W3Ta2Mo7 (space group Immm) / r2SCAN meta-GGA / density of states N(E) averaged over approximately EF ± 0.4 eV: 0.458 states/eV per atom / highest Gamma-point phonon wavenumber of the calculated cell: 263.8 cm^-1 / enthalpy of mixing ΔH_mix from the Fm-3m end members WMo3 and WTa3: -91.53 meV/atom
MgFeRhO4 (space group P4_122) / HSE06 hybrid DFT / calculated energy gap: 2.61 eV
Pb3GeO5 (space group P21), As on Ge's site / HSE06 hybrid DFT / (+/-) defect level above the top of the valence band: 2.59 eV / (+/-) defect level below the bottom of the conduction band: 0.72 eV
NdN (space group Fm-3m), electrons / r2SCAN+SOC (remark: The undoped crystal's own electrons and holes change the coefficient by 10 μV/K or more up to 10¹⁸ per cm³ at 300 K, up to 10¹⁹ at 600 K and up to 10²⁰ at 900 K, and the second set's often at heavier doping and lower temperature too. Those values hang on the gap, and on giving electrons and holes the same relaxation time. r2SCAN usually makes a gap too narrow. In the DFT code and without spin-orbit coupling, HSE06 gives these bands a gap of 0.58 eV) / thermopower S with 1e+18 carriers/cm³ at room temperature: -159 μV K⁻¹ / thermopower S with 1e+19 carriers/cm³ at room temperature: -160 μV K⁻¹ / thermopower S with 1e+20 carriers/cm³ at room temperature: -59 μV K⁻¹
K3NaW2O8 (space group C2/c) / r2SCAN meta-GGA / vibrational Helmholtz free energy at 50 K: 57 meV/atom / vibrational Helmholtz free energy at 100 K: 52 meV/atom / vibrational Helmholtz free energy at 200 K: 35 meV/atom / vibrational Helmholtz free energy at 298 K: 9 meV/atom / vibrational Helmholtz free energy at 600 K: -108 meV/atom / vibrational Helmholtz free energy at 1000 K: -320 meV/atom
Li4OsO5 (space group I4/m) / r2SCAN meta-GGA / mh (∥ ab): 5.0 m₀ / hole effective mass along c: 7.8 m₀
CrMnGaC (space group P-3m1) / r2SCAN meta-GGA / unsigned quadrupole coupling constant (QCC) of Mn: 12.7 MHz / highest-frequency Mn NQR line: 3.72 MHz / Ga-site Vzz: -11.9 ×10²¹ V/m² / EFG asymmetry parameter η at the Ga site: 0.01 / unsigned quadrupole coupling constant (QCC) of Ga: 49.2 MHz / highest-frequency Ga NQR line: 24.6 MHz
hexagonal-diamond Ge (space group P6_3/mmc) / GW (G₀W₀@HSE06) / calculated energy gap: 0.59 eV
Cs3KIn2Br6 (space group C2/m) / r2SCAN+rVV10 / b-axis hole mass mh,b: 1.5 m₀ / hole effective mass along c: 4.6 m₀
cubic PbS(110) deposited on tetragonal PbTiO3(100), lattice match 2 / r2SCAN+rVV10 with HSE06 band edges / valence band offset of the film with respect to the substrate: 1.53 eV / conduction band offset of the film with respect to the substrate: -0.880 eV
LiAgPu2S4 (space group P2/m) / r2SCAN meta-GGA / b-axis electron effective mass: 5.8 m₀ / effective electron mass at 13° to the ab-plane normal: 10 m₀ / me* at 13° from a: 30 m₀
Ca4H5Si3B5O20 (space group P1) / r2SCAN meta-GGA / average volume per atom: 9.3 Å³/atom
NbTiSi (space group I4/mmm) / PET-OMat-S (machine-learned potential) / formation energy per atom: -0.62 eV per atom
thiospinel CuIr2S4 (space group Fd-3m), neutral Cu vacancy, Cu-rich / r2SCAN meta-GGA / formation energy E_f: 1.52 eV
GdRuIrSi2 (space group I-4m2) / r2SCAN meta-GGA / product of resistivity and electron mean free path along the least favourable axis: 22.3 ×10⁻¹⁶ Ω m²
Sr2Mg4Zn3Ga (space group P-4m2) / r2SCAN meta-GGA / mean Bader basin volume V_Bader of Sr: 21.9 Å³ / mean Bader basin volume V_Bader of Mg: 10.2 Å³ / mean Bader basin volume V_Bader of Zn: 40.7 Å³ / mean Bader basin volume V_Bader of Ga: 37.0 Å³